Calculated properties

Compound  Symmetry  Functional  Remark  Total spin moment per formula unit [μB]
RbLuMg$_3$Se$_5$  No. 186  r2SCAN  -  0.00
Pd16CdSi15  Cm  r2SCAN  -  0.00
Rb$_2$PuO$_2$Cl$_4$  No. 12  optB88-vdW+U+SOC  other calculations of this phase find no net moment  1.58
chalcopyrite TlCuTe$_2$  -  HSE06  -  0.00
Mn$_2$Fe$_2$PdNi$_3$  No. 47  r2SCAN  another spin order may be lower  16.22
V$_5$Mn$_2$Zn$_3$  No. 129  r2SCAN  the magnetic order is undecided  3.24
CuNbOF$_4$  No. 5  r2SCAN  -  0.00
Ca$_3$Mg$_3$Te$_2$O$_{12}$  No. 146  r2SCAN  -  0.00
SrZn$_2$(AsO$_4$)$_2$  No. 14  r2SCAN  -  0.00
CaBe2Ge2-type UCo$_2$P$_2$  -  HSE06  other calculations of this phase find no net moment  2.84
SnTe  Cmc21  r2SCAN+rVV10  -  0.00
CoMn3B2  Fmm2  r2SCAN+rVV10  another spin order may be lower  7.74
BaHfSiO5  C2/c, monoclinic  r2SCAN  -  0.00
Zn2SiTe4  I-42m  r2SCAN  -  0.00
LaMnSb$_2$  No. 129  r2SCAN+rVV10  -  0.00
tantalum oxytribromide  No. 136  r2SCAN+rVV10  -  0.00